Computed values

When NaCePu2S4 in P2/m is calculated with r²SCAN, the site moments (Ce) is 1.03 μB.
When hexagonal Y6FeSe2 in P-62m is calculated with r²SCAN, the site moments (Fe) is 2.52 μB.